Computed values

| crystal | symmetry | functional | result |
|---|---|---|---|
| Zn2MgSr2 | C2/c | r²SCAN | (ρλ)_max (worst transport axis) 25.7 ×10⁻¹⁶ Ω m² |
| In4IrRhY2 | Amm2 | r²SCAN | (ρλ)_max (worst transport axis) 17.0 ×10⁻¹⁶ Ω m² |
| ZnCu2La5 | I4/mcm | r²SCAN | (ρλ)_max (worst transport axis) 25.5 ×10⁻¹⁶ Ω m²; current spin polarisation P -10 % |
| Sn3Ir2NiSc3 | P-62m | r²SCAN | (ρλ)_max (worst transport axis) 57.0 ×10⁻¹⁶ Ω m² |
| CuMgLa6 | I4/mmm | r²SCAN | (ρλ)_max (worst transport axis) 66.2 ×10⁻¹⁶ Ω m² |
| Sn3NiBa | I4mm | r²SCAN | (ρλ)_max (worst transport axis) 24.6 ×10⁻¹⁶ Ω m² |
| Pt4NiCo5 | Pmmm | r²SCAN | (ρλ)_max (worst transport axis) 15.6 ×10⁻¹⁶ Ω m²; current spin polarisation P 57 % |
| Al2Ni15La2 | R-3m | r²SCAN | (ρλ)_max (worst transport axis) 19.5 ×10⁻¹⁶ Ω m²; current spin polarisation P 44 % |
| YMgPd5Si2 | P4/mmm | r²SCAN | (ρλ)_max (worst transport axis) 38.8 ×10⁻¹⁶ Ω m² |
| Mg2NiCr3S8 | R-3m | r²SCAN | (ρλ)_max (worst transport axis) 158 ×10⁻¹⁶ Ω m²; current spin polarisation P -100 % |
| PdTiZr2 | P4/mmm | r²SCAN | (ρλ)_max (worst transport axis) 19.6 ×10⁻¹⁶ Ω m² |
| Au4SrAs2 | P4_2/mnm | r²SCAN | (ρλ)_max (worst transport axis) 33.3 ×10⁻¹⁶ Ω m² |
| BaAu4Ge3 | P4/mmm | r²SCAN | (ρλ)_max (worst transport axis) 22.2 ×10⁻¹⁶ Ω m² |
| Nb2O3F3 | R-3m | r²SCAN | (ρλ)_max (worst transport axis) 25.9 ×10⁻¹⁶ Ω m² |
| Zr2Te3 | C2/m | r2SCAN+rVV10 | (ρλ)_max (worst transport axis) 83.9 ×10⁻¹⁶ Ω m² |
| Ir2RhHf3 | P4/mmm | r²SCAN | (ρλ)_max (worst transport axis) 16.3 ×10⁻¹⁶ Ω m² |
| MnIn2Ti2S6 | C2/m | r²SCAN | (ρλ)_max (worst transport axis) 741 ×10⁻¹⁶ Ω m²; current spin polarisation P -4 % |
| Al3Ni4Hf | P4/mmm | r²SCAN | (ρλ)_max (worst transport axis) 10.6 ×10⁻¹⁶ Ω m² |
| SnInHf4 | Cmmm | r²SCAN | (ρλ)_max (worst transport axis) 24.7 ×10⁻¹⁶ Ω m² |
| CuNi3Sr3 | Cmcm | r²SCAN | (ρλ)_max (worst transport axis) 29.5 ×10⁻¹⁶ Ω m² |
| Fe4CuAl5 | P4/mmm | r²SCAN | (ρλ)_max (worst transport axis) 83.1 ×10⁻¹⁶ Ω m² |
| GaZn9Ag2 | P4/mmm | r²SCAN | (ρλ)_max (worst transport axis) 11.0 ×10⁻¹⁶ Ω m² |
| Al12NiFe | Amm2 | r²SCAN | (ρλ)_max (worst transport axis) 16.2 ×10⁻¹⁶ Ω m² |
| Zr3CoCu2 | Cmmm | r²SCAN | (ρλ)_max (worst transport axis) 16.1 ×10⁻¹⁶ Ω m²; current spin polarisation P -41 % |
| Am2CuKS4 | Cmcm | r²SCAN | (ρλ)_max (worst transport axis) 92.7 ×10⁻¹⁶ Ω m²; current spin polarisation P 100 % |
| InPt2Y5 | I4/mcm | r²SCAN | (ρλ)_max (worst transport axis) 25.1 ×10⁻¹⁶ Ω m²; current spin polarisation P -9 % |
| LaMg8Ni4 | I4/mmm | r²SCAN | (ρλ)_max (worst transport axis) 21.3 ×10⁻¹⁶ Ω m² |